Simulation summary

formula  symmetry  theory  remark  result
AlBaGeSr  Amm2  HSE12s  -  cell volume V (Z = 2) 269.0 Å³
AlO6Sr2W  Fm-3m  r2SCAN+rVV10  -  unit cell volume 460.8 Å³; number of formula units Z 4; volume per atom 11.52 Å³
CdCu2SSe3Sn  Cm  hybrid DFT (HSE06)  -  unit-cell volume (16 atoms) 383.5 Å³; volume per atom 23.97 Å³
Ruddlesden-Popper Mn2O7Sr3  -  DFT (r2SCAN)  -  cell volume (Z = 2) 288.0 Å³
K3NaCl8F4  I4/mmm  hybrid DFT (HSE06)  -  unit cell volume 770.7 Å³; number of atoms in the cell 32
BiNi2InO6  R3  DFT (r2SCAN)  -  cell volume V (hexagonal axes, Z = 3) 343.8 Å³
GeP2Zn  R3m  DFT (r2SCAN)  -  unit cell volume (hexagonal axes) 240.7 Å³; number of atoms in the cell 12
GeO8Si2Zr  Cmm2  DFT (PBE)  -  volume of the unit cell 234.7 Å³; number of formula units Z 2
CoPd  R-3m  DFT (PBEsol)  -  unit cell volume (hexagonal axes, Z = 3) 76.89 Å³; volume per atom 12.81 Å³
CO3Sr  Imm2  DFT (LDA)  -  unit cell volume (Z = 2) 129.1 Å³
H2NiO2  P3m1  r2SCAN+rVV10  not the ground state  volume of the unit cell (5 atoms) 39.60 Å³
AsFeTe  P21212  DFT (r2SCAN)  -  unit-cell volume (12 atoms) 215.0 Å³; volume per atom 17.92 Å³
Hf3KN4  R-3m  DFT (r2SCAN)  -  cell volume V (hexagonal axes) 318.2 Å³; number of atoms in the cell 24
Pb2Al2O5  Pbam  DFT (r2SCAN)  -  unit cell volume 260.5 Å³; number of formula units Z 2; volume per atom 14.47 Å³
AlNb3W2  P4/mmm  r2SCAN+SOC  -  cell volume V (Z = 1) 101.1 Å³
LaLuO3  P3m1  DFT (PBE)  -  volume of the conventional unit cell 74.86 Å³; number of formula units Z 1